Computed values

formula; symmetry; method; bulk modulus [GPa]
rhombohedral LuBiO2; R-3m, rhombohedral; SevenNet-l3i5 (machine-learned potential); 106
MoIr5; Cmmm; PET-OMat-S (machine-learned potential); 327
CaNbSi2O7; C2; r2SCAN; 154
Zr5TiZn4; P4/mmm; r2SCAN; 108
Pb2CrO5; C2/m; r2SCAN+rVV10; 46
orthorhombic Sc2CoAgGa4; Amm2, orthorhombic; r2SCAN; 105
monoclinic Ba2Ti6O13; C2/m, monoclinic; r2SCAN+U; 137
tetragonal Sr2Sc2Ge2O; I4/mmm, tetragonal; r2SCAN; 62
tetragonal Y4Rh2CuGa; P4/mmm, tetragonal; r2SCAN; 93
tetragonal Sr4Ag2N; I4/mmm, tetragonal; r2SCAN; 33
LiAs3O8; Cmmm; r2SCAN; 183
C16H15CdClN2O2S; P-1; r2SCAN+rVV10; 14